Calculated properties

LaCu2O4 (I41/a, No. 88), (211) slab, outermost layer Cu, subsurface O, from the bulk band edges by HSE06 → surface electron affinity 3.35 eV
SrNb6O16 (Amm2, No. 38), (010) slab, outermost layer Nb2O2, subsurface O, from the bulk band edges by HSE06 → surface electron affinity 3.94 eV